First-principles data

| Crystal | Symmetry | Theory | Remark | Result |
|---|---|---|---|---|
| chalcopyrite lithium gallium ditelluride | - | r2SCANh | - | magnetic moment per formula unit 0.00 μB |
| Ti5InN4 | P63/mmc, #194 | r2SCAN meta-GGA | the magnetic order is undecided | net magnetic moment 0.5 μB/formula unit |
| FeMn | P4/nmm, #129 | r2SCAN meta-GGA | - | M_tot 0.00 μB per formula unit |
| CaAsI | P21/m, #11 | r2SCAN meta-GGA | - | magnetic moment 0.00 μB per formula unit |
| RhIr2Fe | I-4m2, #119 | r2SCAN meta-GGA | other calculations of this phase find no net moment | net magnetic moment per f.u. 3.64 μ_B |
| CuGdO3 | R-3c, #167 | r2SCAN meta-GGA | - | magnetic moment 0.00 μB/formula unit |
| OsTiSi | Ima2, #46 | r2SCAN meta-GGA | - | magnetic moment 0.00 μB/formula unit |
| CuLiO | F-43m, #216 | r2SCAN meta-GGA | - | M_tot 0.00 μB per formula unit |
| Ti5ScN4 | P-1, #2 | DFT (PBEsol) | - | total magnetic moment 0.00 μB per formula unit |
| IrCu2Br6 | R-3, #148 | DFT-LDA | another spin order may be lower | magnetic moment 0.79 μB per formula unit |
| CuPt14Mn | P4/mmm, #123 | r2SCAN meta-GGA | - | total magnetic moment 0.00 μB per formula unit |
| TiRh2CoO6 | R3, #146 | r2SCAN+U | - | total magnetic moment 3.0 μB/formula unit |
| MnS2 (manganese disulphide) | Pa-3, #205 | r2SCAN meta-GGA | other calculations of this phase find no net moment | magnetic moment 1.00 μB/formula unit |
| Cd2BaTeO6 | R3, #146 | r2SCAN+rVV10 | - | magnetic moment 0.00 μB per formula unit |
| beta-indium(II) selenide | P63/mmc, #194 | HSE06+D3 | - | magnetic moment 0.00 μB/formula unit |
| RhCo7W | Imm2, #44 | r2SCAN meta-GGA | another spin order may be lower | total magnetic moment 11.16 μB/formula unit |
| SbAsO4 | P21/m | HSE06 hybrid DFT | - | net magnetic moment 0.00 μB per formula unit |
| PtCu2Y2SrBa2O10 | C2/m, #12 | r2SCAN+U | - | net magnetic moment 0.00 μB/formula unit |
| SnCdCu2Te2Se2 | C2, #5 | r2SCAN+rVV10 | - | magnetic moment 0.00 μB per formula unit |
| Ni2FeSb | Fm-3m, #225 | DFT-LDA | not the ground state | total spin moment 3.13 μB per formula unit |
| SnCu2Tl2S4 | Ibam, #72 | DFT (PBEsol) | - | magnetic moment 0.00 μB/formula unit |
| BiCd4KAs4 | P2/m, #10 | r2SCAN+rVV10 | - | total magnetic moment 0.00 μB per formula unit |
| Sn5Se6 | C2/m, #12 | r2SCAN meta-GGA | - | M_tot 0.00 μB per formula unit |
| HgMnSe2 | Cm, #8 | r2SCAN+rVV10 | - | magnetic moment 0.00 μB per formula unit |
| GdGaO3 | Cmcm, #63 | DFT (PBEsol) | another spin order may be lower | net moment 7.0 μB/formula unit |
| TaAgS3 | Pnma, #62 | r2SCAN meta-GGA | - | total magnetic moment 0.00 μB per formula unit |
| BaYbCo4O7 | Cc | r2SCAN+U+rVV10 | - | M_tot 2.00 μB per formula unit |
| Pt3Sc4Si2 | P-62m, #189 | r2SCAN meta-GGA | - | net magnetic moment 0.00 μB per formula unit |
| CuMgAlTe3 | P3m1 | r2SCAN+rVV10 | - | magnetic moment 0.00 μB per formula unit |
| Sn2MoHfSe8 | C2/m, #12 | DFT (PBEsol) | not the ground state | total spin moment 0.00 μB/formula unit |
| PdI2Br | C2, #5 | r2SCAN meta-GGA | - | net magnetic moment 0.00 μB per formula unit |
| Cs2Pt5GaP2 | P4/mmm | r2SCAN+rVV10 | - | net moment per formula unit 0.00 μB |